DFT results

Al<sub>2</sub>MgCo<sub>4</sub>Mn [Pmmm, #47] by HSE06 (remark: doubtful: the cell isn't fully relaxed) -> volume of the unit cell 110.8 Å³, number of formula units Z 1
Ga<sub>2</sub>NiCo<sub>4</sub>Cu [R-3m, #166] by SevenNet-l3i5 (machine-learned potential) -> volume of the unit cell (hexagonal axes, 24 atoms) 277.8 Å³
Ge<sub>3</sub>Si [P-6m2, #187] by r2SCAN -> volume of the unit cell 176.3 Å³, number of formula units Z 2, volume per atom 22.04 Å³
SnPb3SeSTe2 [Cm] by SevenNet-0 (machine-learned potential) -> volume of the unit cell 504.5 Å³, number of atoms in the cell 16
W<sub>4</sub>Nb [I4/m, #87] by SevenNet-l3i5 (machine-learned potential) -> volume of the unit cell 164.3 Å³, number of formula units Z 2, volume per atom 16.43 Å³
hexagonal Ga2S3 [P61] by r2SCAN -> volume of the unit cell (Z = 6) 660.3 Å³
GaAgKF<sub>6</sub> [C2, #5] by r2SCAN -> volume of the unit cell (18 atoms) 294.3 Å³, volume per atom 16.35 Å³
MoP<sub>2</sub> [C2/m, #12] by r2SCAN -> volume of the unit cell (Z = 4) 175.8 Å³
Sc2CoGaGe [C2/m] by HSE06 -> volume of the unit cell (20 atoms) 341.4 Å³
V4MoCr5 [P4/mmm] by r2SCAN -> volume of the unit cell 129.4 Å³, number of atoms in the cell 10
Zn<sub>3</sub>CdS<sub>3</sub>Se [P1, #1] by Stillinger-Weber (force field) -> volume of the unit cell 174.8 Å³, number of formula units Z 1
NbWCSi [P3m1, #156] by r2SCAN -> volume of the unit cell (Z = 1) 52.81 Å³